First-principles data

Crystal	Space group	Functional	Result
CaNi3CuB	P6/mmm	r2SCAN meta-GGA	energy above hull 0.0 meV/atom; cohesive energy 4.68 eV/atom; states at Fermi level 0.29 per eV per atom; unenhanced Sommerfeld coefficient 4.14 mJ/(mol K²); density 6.44 g/cm³
NaCu2O2	Pnma	r2SCAN meta-GGA	vibrational entropy (50 K) 8.5 J/(mol K); vibrational entropy (100 K) 32.5 J/(mol K); vibrational entropy (200 K) 79.5 J/(mol K); vibrational entropy (298 K) 117.5 J/(mol K); vibrational entropy (600 K) 196.0 J/(mol K); vibrational entropy (1000 K) 257.5 J/(mol K)
LaIr2Si2	I4/mmm	r2SCAN meta-GGA	vibrational entropy (50 K) 13.0 J/(mol K); vibrational entropy (100 K) 47.0 J/(mol K); vibrational entropy (200 K) 105.5 J/(mol K); vibrational entropy (298 K) 148.0 J/(mol K); vibrational entropy (600 K) 230.5 J/(mol K); vibrational entropy (1000 K) 293.0 J/(mol K)
ScHf5Co6	Immm	r2SCAN meta-GGA	energy above hull 0.0 meV/atom; cohesive energy 5.76 eV/atom; states at Fermi level 0.36 per eV per atom; unenhanced Sommerfeld coefficient 10.2 mJ/(mol K²); density 11.28 g/cm³; formation energy with spin-orbit coupling -0.418 eV/atom